DFT results

Crystal	Symmetry	System	Theory	Harmonic heat capacity at 298 K by r2SCAN [J/(mol K)]
Ru2VSi	Fm-3m	-	r²SCAN, harmonic, at constant volume	89.2
Sc3Ru3GeSi2	P-62m	element: Ge	r²SCAN, harmonic, at constant volume	201.6